First-principles data

Formula, Space group, Theory, Result
ordered LiTa₀.₅Nb₀.₅S₃, #146, DFT (PBE), "conventional cell volume (hexagonal axes, 30 atoms) 584.5 Å³"
potassium hydrosulfide, #160, PET-OMAD-S (machine-learned potential), "unit-cell volume (hexagonal axes, 9 atoms) 200.6 Å³; volume per atom 22.29 Å³"
ordered Mg₀.₅Cd₀.₂₅Zn₀.₂₅O, #121, DFT (PBEsol), unit-cell volume 204.6 Å³; number of atoms in the cell 16; volume per atom 12.79 Å³
magnesium orthotellurate, #15, DFT (r2SCAN), unit cell volume (Z = 4) 459.6 Å³; volume per atom 11.49 Å³
ordered Mg₀.₄Cd₀.₄Hg₀.₂Te, #44, MACE-MPA-0 (machine-learned potential), unit cell volume 720.6 Å³; number of atoms in the cell 20
aluminum tantalate, #12, PET-MAD-S 1.6+D3(BJ) (machine-learned potential), unit cell volume (Z = 4) 280.1 Å³; volume per atom 11.67 Å³
InGaAlN3, Cm, DFT (PBEsol), volume of the conventional unit cell (Z = 4) 296.9 Å³; volume per atom 12.37 Å³
VCo₂Si₂, #139, DFT (PBEsol), unit-cell volume 120.4 Å³; number of formula units Z 2